Computed values

ordered Sr0.5Ca0.5Se [P4/nmm] | r2SCAN+rVV10 shifted to the HSE06 gap | refractive index extrapolated to infinite wavelength 2.21 | electronic contribution to the dielectric constant 4.89 | index of refraction n for 589 nm light 2.32 | long-wavelength refractive-index anisotropy 0.003 | optical anisotropy Δn (589 nm) 0.004 | Abbe number 15
Na2PbNpS4 [P2/m] | r2SCAN shifted to the HSE06 gap | refractive index extrapolated to infinite wavelength 2.44 | electronic contribution to the dielectric constant 5.95 | index of refraction n for 589 nm light 2.64 | long-wavelength refractive-index anisotropy 0.264 | optical anisotropy Δn (589 nm) 0.364 | direct optical absorption onset E_onset at 1 μm⁻¹ 1.98 eV
RbMnSnBr5 (rubidium manganese tin bromide) [C2/c] | r2SCAN+U+rVV10 shifted to the HSE06 gap | refractive index extrapolated to infinite wavelength 1.94 | electronic contribution to the dielectric constant 3.78 | index of refraction n for 589 nm light 2.04 | long-wavelength refractive-index anisotropy 0.058 | optical anisotropy Δn (589 nm) 0.070 | Abbe number 13
K2Ca(SO4)2 [R-3m] | r2SCAN shifted to the HSE06 gap | refractive index extrapolated to infinite wavelength 1.61 | electronic contribution to the dielectric constant 2.59 | index of refraction n for 589 nm light 1.62 | long-wavelength refractive-index anisotropy 0.002 | optical anisotropy Δn (589 nm) 0.002 | Abbe number 84
KAgPO4 [Pna2_1] | r2SCAN shifted to the HSE06 gap | refractive index extrapolated to infinite wavelength 2.29 | electronic contribution to the dielectric constant 5.26 | long-wavelength refractive-index anisotropy 1.079 | optical anisotropy Δn (589 nm) 1.904 | direct optical absorption onset E_onset at 1 μm⁻¹ 1.76 eV
RbNaCdSe2 (rubidium sodium cadmium selenide) [P3m1] | r2SCAN+rVV10 shifted to the HSE06 gap | refractive index extrapolated to infinite wavelength 2.18 | electronic contribution to the dielectric constant 4.76 | index of refraction n for 589 nm light 2.38 | long-wavelength refractive-index anisotropy 0.006 | optical anisotropy Δn (589 nm) 0.060 | direct optical absorption onset E_onset at 1 μm⁻¹ 1.72 eV
KBiMgF6 [P-31c] | r2SCAN shifted to the HSE06 gap+SOC | refractive index extrapolated to infinite wavelength 1.52 | electronic contribution to the dielectric constant 2.32 | index of refraction n for 589 nm light 1.55 | long-wavelength refractive-index anisotropy 0.047 | optical anisotropy Δn (589 nm) 0.048 | Abbe number 35
Ra3PoSe2 [P-3m1] | r2SCAN+rVV10 shifted to the HSE06 gap | refractive index extrapolated to infinite wavelength 2.30 | electronic contribution to the dielectric constant 5.27 | index of refraction n for 589 nm light 2.50 | long-wavelength refractive-index anisotropy 0.008 | optical anisotropy Δn (589 nm) 0.010 | direct optical absorption onset E_onset at 1 μm⁻¹ 2.49 eV
C24H28B2CaN16O2 [P-1] | r2SCAN+rVV10 shifted to the HSE06 gap | refractive index extrapolated to infinite wavelength 1.67 | electronic contribution to the dielectric constant 2.80 | index of refraction n for 589 nm light 1.70 | long-wavelength refractive-index anisotropy 0.040 | optical anisotropy Δn (589 nm) 0.044 | Abbe number 35
LiAt·H2O [Pmma] | r2SCAN shifted to the HSE06 gap+SOC | refractive index extrapolated to infinite wavelength 1.97 | electronic contribution to the dielectric constant 3.90 | index of refraction n for 589 nm light 2.06 | long-wavelength refractive-index anisotropy 0.083 | optical anisotropy Δn (589 nm) 0.092 | Abbe number 15
RbHCl [P2_1/c] | r2SCAN+rVV10 shifted to the HSE06 gap | refractive index extrapolated to infinite wavelength 1.47 | electronic contribution to the dielectric constant 2.16 | index of refraction n for 589 nm light 1.49 | long-wavelength refractive-index anisotropy 0.018 | optical anisotropy Δn (589 nm) 0.019 | Abbe number 49
BiIn3S6 (bismuth indium sulfide) [P2_1/m] | r2SCAN shifted to the HSE06 gap+SOC | refractive index extrapolated to infinite wavelength 2.96 | electronic contribution to the dielectric constant 8.77 | index of refraction n for 589 nm light 3.54 | long-wavelength refractive-index anisotropy 0.168 | optical anisotropy Δn (589 nm) 0.230 | direct optical absorption onset E_onset at 1 μm⁻¹ 2.07 eV
KHg2VBr8 (potassium mercury vanadium bromide) [P-1] | r2SCAN+rVV10 shifted to the HSE06 gap | refractive index extrapolated to infinite wavelength 1.99 | electronic contribution to the dielectric constant 3.96 | index of refraction n for 589 nm light 2.07 | long-wavelength refractive-index anisotropy 0.188 | optical anisotropy Δn (589 nm) 0.215 | direct optical absorption onset E_onset at 1 μm⁻¹ 2.54 eV
LaY3Cr4O12 (lanthanum yttrium chromium oxide) [Pm] | r2SCAN+U shifted to the HSE06 gap | refractive index extrapolated to infinite wavelength 2.11 | electronic contribution to the dielectric constant 4.47 | index of refraction n for 589 nm light 2.16 | long-wavelength refractive-index anisotropy 0.026 | optical anisotropy Δn (589 nm) 0.028 | Abbe number 36
RbHgTlTe (rubidium mercury thallium telluride) [F-43m] | r2SCAN+rVV10 shifted to the HSE06 gap | refractive index extrapolated to infinite wavelength 3.17 | electronic contribution to the dielectric constant 10.1 | index of refraction n for 589 nm light 4.36 | direct optical absorption onset E_onset at 1 μm⁻¹ 1.74 eV | calculated absorption edge offset above Eg 0.00 eV | direct optical absorption onset E_onset at 10 μm⁻¹ 1.89 eV
BaCa2As2 [P-3m1] | r2SCAN+rVV10 shifted to the HSE06 gap | refractive index extrapolated to infinite wavelength 2.55 | electronic contribution to the dielectric constant 6.50 | index of refraction n for 589 nm light 2.98 | long-wavelength refractive-index anisotropy 0.040 | optical anisotropy Δn (589 nm) 0.064 | direct optical absorption onset E_onset at 1 μm⁻¹ 2.22 eV
Co3Cr3Te2O16 [Cm] | r2SCAN+U shifted to the HSE06 gap | refractive index extrapolated to infinite wavelength 2.47 | electronic contribution to the dielectric constant 6.11 | index of refraction n for 589 nm light 2.50
La2AlRhO6 (lanthanum aluminum rhodium oxide) [Fm-3m] | r2SCAN shifted to the HSE06 gap | refractive index extrapolated to infinite wavelength 2.20 | electronic contribution to the dielectric constant 4.83 | index of refraction n for 589 nm light 2.25 | Abbe number 32 | direct optical absorption onset E_onset at 1 μm⁻¹ 4.37 eV | calculated absorption edge offset above Eg 1.12 eV
BaAg2SnSe2S2 [C2] | r2SCAN+rVV10 shifted to the HSE06 gap | refractive index extrapolated to infinite wavelength 2.56 | electronic contribution to the dielectric constant 6.53 | index of refraction n for 589 nm light 2.81 | long-wavelength refractive-index anisotropy 0.179 | optical anisotropy Δn (589 nm) 0.276 | direct optical absorption onset E_onset at 1 μm⁻¹ 2.38 eV
Cs2Rb2RhO4 (cesium rubidium rhodium oxide) [C2/m] | r2SCAN shifted to the HSE06 gap | refractive index extrapolated to infinite wavelength 1.96 | electronic contribution to the dielectric constant 3.85 | index of refraction n for 589 nm light 2.09 | long-wavelength refractive-index anisotropy 0.361 | optical anisotropy Δn (589 nm) 0.505 | direct optical absorption onset E_onset at 1 μm⁻¹ 2.53 eV
C2H4Cl2 [Pnma] | r2SCAN+rVV10 shifted to the HSE06 gap | refractive index extrapolated to infinite wavelength 1.64 | electronic contribution to the dielectric constant 2.68 | index of refraction n for 589 nm light 1.65 | long-wavelength refractive-index anisotropy 0.157 | optical anisotropy Δn (589 nm) 0.166 | Abbe number 58
K5PPo [P4/mmm] | r2SCAN+rVV10 shifted to the HSE06 gap | refractive index extrapolated to infinite wavelength 2.32 | electronic contribution to the dielectric constant 5.37 | index of refraction n for 589 nm light 2.60 | long-wavelength refractive-index anisotropy 0.031 | optical anisotropy Δn (589 nm) 0.175 | direct optical absorption onset E_onset at 1 μm⁻¹ 0.93 eV
La2SeSF2 [P4mm] | r2SCAN shifted to the HSE06 gap | refractive index extrapolated to infinite wavelength 2.36 | electronic contribution to the dielectric constant 5.55 | index of refraction n for 589 nm light 2.49 | long-wavelength refractive-index anisotropy 0.152 | optical anisotropy Δn (589 nm) 0.205 | direct optical absorption onset E_onset at 1 μm⁻¹ 2.79 eV
YNb6Cl18 (yttrium niobium chloride) [R-3] | r2SCAN+rVV10 shifted to the HSE06 gap | refractive index extrapolated to infinite wavelength 2.44 | electronic contribution to the dielectric constant 5.97 | index of refraction n for 589 nm light 2.60 | long-wavelength refractive-index anisotropy 0.004
Y4AlSiO8N [P2_1/c] | r2SCAN shifted to the HSE06 gap | refractive index extrapolated to infinite wavelength 1.85 | electronic contribution to the dielectric constant 3.42 | index of refraction n for 589 nm light 1.88 | long-wavelength refractive-index anisotropy 0.019 | optical anisotropy Δn (589 nm) 0.021 | Abbe number 47
NaHgBrF2 [P2_1/m] | r2SCAN+rVV10 shifted to the HSE06 gap | refractive index extrapolated to infinite wavelength 1.78 | electronic contribution to the dielectric constant 3.18 | index of refraction n for 589 nm light 1.83 | long-wavelength refractive-index anisotropy 0.226 | optical anisotropy Δn (589 nm) 0.256 | Abbe number 22
CrTi3(PO4)6 [R3] | r2SCAN shifted to the HSE06 gap | refractive index extrapolated to infinite wavelength 2.34 | electronic contribution to the dielectric constant 5.49 | index of refraction n for 589 nm light 2.50 | long-wavelength refractive-index anisotropy 0.096 | optical anisotropy Δn (589 nm) 0.100 | direct optical absorption onset E_onset at 1 μm⁻¹ 1.45 eV
KSi2O3N [P6322] | r2SCAN shifted to the HSE06 gap | refractive index extrapolated to infinite wavelength 1.62 | electronic contribution to the dielectric constant 2.61 | index of refraction n for 589 nm light 1.63 | long-wavelength refractive-index anisotropy 0.054 | optical anisotropy Δn (589 nm) 0.059 | Abbe number 63
Lu3Ni5O12 (lutetium nickel oxide) [Ia-3d] | r2SCAN+U shifted to the HSE06 gap | refractive index extrapolated to infinite wavelength 2.52 | electronic contribution to the dielectric constant 6.34 | index of refraction n for 589 nm light 3.12 | direct optical absorption onset E_onset at 1 μm⁻¹ 1.86 eV | calculated absorption edge offset above Eg 0.07 eV | direct optical absorption onset E_onset at 10 μm⁻¹ 2.09 eV
Ag2Mg2SeO6 [C2/m] | r2SCAN shifted to the HSE06 gap | refractive index extrapolated to infinite wavelength 1.94 | electronic contribution to the dielectric constant 3.76 | index of refraction n for 589 nm light 1.99 | long-wavelength refractive-index anisotropy 0.038 | optical anisotropy Δn (589 nm) 0.047 | direct optical absorption onset E_onset at 1 μm⁻¹ 3.81 eV
Ra2OsO6 [Fm-3m] | r2SCAN shifted to the HSE06 gap | refractive index extrapolated to infinite wavelength 2.36 | electronic contribution to the dielectric constant 5.59 | index of refraction n for 589 nm light 2.63 | direct optical absorption onset E_onset at 1 μm⁻¹ 2.61 eV | calculated absorption edge offset above Eg 0.29 eV | direct optical absorption onset E_onset at 10 μm⁻¹ 2.80 eV
C8H16CuN8Pt [P-1] | r2SCAN+rVV10 shifted to the HSE06 gap | refractive index extrapolated to infinite wavelength 1.69 | electronic contribution to the dielectric constant 2.86 | index of refraction n for 589 nm light 1.71 | long-wavelength refractive-index anisotropy 0.154 | optical anisotropy Δn (589 nm) 0.161 | Abbe number 43